Calculated properties

Crystal, Symmetry, Theory, Result
GaLa2Si3, "C2, #5", SevenNet-0 (machine-learned potential), volume of the conventional unit cell (Z = 2) 265.2 Å³; volume per atom 22.10 Å³
RuMo3, "Immm, #71", HSE06, volume of the conventional unit cell (Z = 2) 119.5 Å³
CaBAsO5, "P3_121, #152", SevenNet-l3i5 (machine-learned potential), volume of the conventional unit cell (Z = 3) 288.1 Å³
In3Mg2, "R-3m, #166", r²SCAN, volume of the conventional unit cell (hexagonal axes) 357.6 Å³; number of atoms in the cell 15
Ga2Al3N5, R3m, MACE-MPA-0 (machine-learned potential), volume of the conventional unit cell (hexagonal axes) 331.7 Å³; number of formula units Z 3
TiP2, "Pnma, #62", PBEsol, volume of the conventional unit cell (12 atoms) 164.8 Å³
PbGe2Te3, Cm, PET-OMat-S (machine-learned potential), volume of the conventional unit cell 376.6 Å³; number of atoms in the cell 12
CuTbP2, "I-4m2, #119", PET-OMat-S (machine-learned potential), volume of the conventional unit cell 142.7 Å³; number of atoms in the cell 8
Zn3BeSe3Te, "R3m, #160", PBEsol, volume of the conventional unit cell (hexagonal axes) 536.7 Å³; number of atoms in the cell 24
W2ZnCdO8, "P2, #3", PET-OMAD-S (machine-learned potential), volume of the conventional unit cell (12 atoms) 141.0 Å³
LaSbS2F2, "Pmn2_1, #31", r2SCAN+D3(BJ), volume of the conventional unit cell 229.5 Å³; number of formula units Z 2
MnTlF6, "R-3, #148", PBEsol, volume of the conventional unit cell (hexagonal axes) 360.4 Å³; number of formula units Z 3
GeS2, "P-3m1, #164", HSE06+D3, volume of the conventional unit cell 225.0 Å³; number of atoms in the cell 12
Be2CuBS4, "I-42m, #121", r²SCAN, volume of the conventional unit cell 227.8 Å³; number of formula units Z 2
MnSbO4, "I4_1/a, #88", r2SCAN+rVV10, volume of the conventional unit cell (48 atoms) 533.3 Å³; volume per atom 11.11 Å³
CuGdO2, "P6_3/mmc, #194", r²SCAN, volume of the conventional unit cell (Z = 2) 128.0 Å³